{"formula": "MnCoRhSn", "sg": "#47", "xc": "r2SCAN", "remark": "doubtful: it relaxed to a cell whose proportions differ from the given one's by over 8%", "formation energy [eV/atom]": -0.29}
{"formula": "Mg9Te2SeC9", "sg": "#189", "xc": "SevenNet-l3i5 (machine-learned potential)", "formation energy [eV/atom]": -0.06}